Computed values

At the r2SCAN+rVV10 level, Se2 Zr3 (space group I4/mmm, no. 139) shows a lowest optical phonon at the zone centre (negative if imaginary) of 82.16 cm⁻¹. At the r2SCAN meta-GGA level, O4 Sn1 Sr2 (space group Cmce, no. 64) (under 5 GPa pressure) shows a lowest optical phonon at the zone centre (negative if imaginary) of 41.06 cm⁻¹. According to DFT (PBEsol), Hg2 Mg2 S3 Se1 (space group R3m, no. 160) ((112̄0) plane strained biaxially by -3%) has a lowest optical phonon at the zone centre (negative if imaginary) of 17.43 cm⁻¹. At the SevenNet-l3i5 (machine-learned potential) level, cubic antiperovskite Sr₃GeO (space group Pm3̄m, no. 221) (using the Sr₃SnO cell parameters) shows a lowest optical phonon at the zone centre (negative if imaginary) of 47.21 cm⁻¹. According to HISS+SOC, Cl6 K2 Pb1 (space group P3̄m1, no. 164) has a lowest optical phonon at the zone centre (negative if imaginary) of -47.83 cm⁻¹. According to HSE06 hybrid DFT, Hf3 Zn1 (space group P4/mmm, no. 123) has a lowest optical phonon at the zone centre (negative if imaginary) of 91.34 cm⁻¹. According to MACE-MPA-0 (machine-learned potential), Cu1 Ga8 Mn1 Rh6 (space group I4/mmm, no. 139) has a lowest optical phonon at the zone centre (negative if imaginary) of 58.09 cm⁻¹. At the r2SCAN meta-GGA level, Pb2 S1 Se1 (space group I4̄2d, no. 122) shows a lowest optical phonon at the zone centre (negative if imaginary) of -36.67 cm⁻¹.